Sc₆Rh₅Pt [#65] / r²SCAN / average Sc Bader charge: 1.59 e / average Rh Bader charge: -1.54 e / average Pt Bader charge: -1.85 e
Cs₂SnI₄Br₂ [#12] / r2SCAN+rVV10 / average Cs Bader charge: 0.84 e / average Sn Bader charge: 1.49 e / average I Bader charge: -0.49 e / average Br Bader charge: -0.60 e
La₂MgCu₃ [#164] / r²SCAN / average La Bader charge: 1.21 e / average Mg Bader charge: 1.39 e / average Cu Bader charge: -1.27 e
Ca₂CoSbO₆ [#14] / r2SCAN+U / average Ca Bader charge: 1.61 e / average Co Bader charge: 1.78 e / average Sb Bader charge: 3.03 e / average O Bader charge: -1.34 e
NH₄Y(SO₄)₂·H₂O [#14] / r²SCAN / average N Bader charge: -1.15 e / average H Bader charge: 0.55 e / average Y Bader charge: 2.39 e / average S Bader charge: 4.10 e / average O Bader charge: -1.41 e
La₂Cu₂I [#187] / r2SCAN+rVV10 / average La Bader charge: 1.36 e / average Cu Bader charge: -0.93 e / average I Bader charge: -0.86 e
BaPd₆As₂ [#123] / r²SCAN / average Ba Bader charge: 1.36 e / average Pd Bader charge: -0.12 e / average As Bader charge: -0.31 e
TaV [P63/mmc] / r²SCAN / average Ta Bader charge: -0.05 e / average V Bader charge: 0.05 e